Computed values

Lu3ScO6 (R-3), point defect Cr_Sc, site 3a: 0 0 0
functional: r2SCAN with HSE06 band edges
remark: Its formation energy is below zero at every Fermi level, so either the crystal takes up this defect in bulk, or a competing phase that would limit it isn't listed
emission FWHM at 300 K for electron capture in charge state +1: 0.62 eV

SrGaAlS4 (P4/nbm), point defect Mg_Ga
functional: r2SCAN with HSE06 band edges
remark: further charges may be stable
emission FWHM at 300 K for electron capture in charge state 0: 0.49 eV

Ge2SiS4 (P21/c), interstitial Si
functional: r2SCAN+rVV10 with HSE06 band edges
remark: further charges may be stable
emission FWHM at 300 K for hole capture in charge state -2: 0.34 eV

BeGeN2 (Pna21), point defect V_Be
functional: r2SCAN with HSE06 band edges
remark: further charges may be stable
emission FWHM at 300 K for electron capture in charge state -1: 0.55 eV

BaSc2Si3O10 (P21/m), point defect V_Ba
functional: r2SCAN with HSE06 band edges
remark: further charges may be stable
emission FWHM at 300 K for electron capture in charge state -1: 0.79 eV

SrWON2 (P1), point defect S_N, site 1a: 0.26 0.71 0.74
functional: r2SCAN with HSE06 band edges
remark: further charges may be stable
emission FWHM at 300 K for hole capture in charge state -1: 0.28 eV

wurtzite AlN, point defect Na_Al
functional: DFT-HSE06
emission FWHM at 300 K for electron capture in charge state -1: 0.62 eV

hexagonal ZnTiO3, point defect H_i
functional: DD-RSH-CAM
emission FWHM at 300 K for hole capture in charge state 0: 0.74 eV

NaRhZrO4 (Imma), Rh vacancy
functional: r2SCAN with HSE06 band edges
remark: further charges may be stable
emission FWHM at 300 K for electron capture in charge state -2: 0.57 eV

Zn2MoO4(TeO3) (P21), point defect H_i
functional: r2SCAN with HSE06 band edges
emission FWHM at 300 K for hole capture in charge state 0: 0.66 eV

BaAsSe3 (P21/c), point defect I_Se, Wyck. 4e, frac. coords [0.36, 0.5, 0.27]
functional: r2SCAN+rVV10 with HSE06 band edges
emission FWHM at 300 K for hole capture in charge state 0: 0.37 eV

Al2Ge2O7 (C2/c), point defect Mg_Al
functional: r2SCAN with HSE06 band edges
emission FWHM at 300 K for electron capture in charge state 0: 0.72 eV

β-Ga2O3 (C2/m), point defect Cd_Ga, crystallographic site 4i, (x, y, z) = (0.34, 0, 0.19)
functional: DD-RSH-CAM
emission FWHM at 300 K for electron capture in charge state 0: 0.72 eV

ceria (CeO2), point defect F_O
functional: r2SCAN with HSE06 band edges
remark: further charges may be stable
emission FWHM at 300 K for hole capture in charge state 0: 0.45 eV

Sr2GaTaO6 (I4/m), point defect Ho_Sr
functional: r2SCAN with HSE06 band edges
remark: further charges may be stable
emission FWHM at 300 K for hole capture in charge state 0: 0.70 eV

HfO2 (Pca21), point defect Hf_i
functional: r2SCAN with HSE06 band edges
remark: further charges may be stable
emission FWHM at 300 K for hole capture in charge state +3: 0.70 eV

SiO2 (Cc), point defect F_O, site 4a: 0.44 0.44 0.02
functional: r2SCAN with HSE06 band edges
emission FWHM at 300 K for hole capture in charge state 0: 1.07 eV

cubic perovskite CsCaF3 (Pm-3m), Ba on Cs's site
functional: r2SCAN with HSE06 band edges
remark: further charges may be stable
emission FWHM at 300 K for hole capture in charge state 0: 0.74 eV

Ba2SeS (R-3m), point defect Eu_Ba
functional: r2SCAN+rVV10 with HSE06 band edges
emission FWHM at 300 K for electron capture in charge state +1: 0.35 eV

Mg2ZnO3 (Cmc21), point defect V_Mg
functional: r2SCAN with HSE06 band edges
emission FWHM at 300 K for electron capture in charge state -1: 0.57 eV

YOF (P21/c), point defect Y_i
functional: r2SCAN with HSE06 band edges
remark: further charges may be stable
emission FWHM at 300 K for hole capture in charge state +2: 0.64 eV

BaGa(BO3)F2 (P63/m), point defect Si_Ga
functional: r2SCAN with HSE06 band edges
emission FWHM at 300 K for hole capture in charge state 0: 0.98 eV

KTaP<sub>2</sub>O<sub>6</sub>(P<sub>2</sub>O<sub>7</sub>) (P2<sub>1</sub>2<sub>1</sub>2<sub>1</sub>), Tm at the K position
functional: r2SCAN with HSE06 band edges
remark: further charges may be stable
emission FWHM at 300 K for hole capture in charge state +1: 0.79 eV

MgBe2S3 (Cc), point defect Be_Mg
functional: r2SCAN with HSE06 band edges
emission FWHM at 300 K for electron capture in charge state +1: 0.60 eV